## wurtzite ZnS (P6_3mc), +1.5% uniaxial deformation along [1-100]
DFT (r2SCAN) results
lattice parameter a: 3.842 Å
unit-cell parameter c: 6.226 Å
volumetric mass density: 4.108 g/cm³
nearest-neighbor distance averaged over all atoms: 2.337 Å
shortest Zn–neighbor distance in the first coordination shell: 2.337 Å
maximum first-shell bond length around zinc: 2.343 Å
experiment: unstrained ZnS (wurtzite 2H, P63mc): density = 4.09 g/cm³ (X-ray density); unstrained ZnS (wurtzite, P63mc): a = 3.819, c = 6.246 Å

## Sr2Ag6Sn (P-3m1)
DFT (r2SCAN) results
lattice parameter a: 6.043 Å
unit-cell parameter c: 6.565 Å
volumetric mass density: 7.527 g/cm³
nearest-neighbor distance averaged over all atoms: 2.918 Å
minimum interatomic distance: 2.802 Å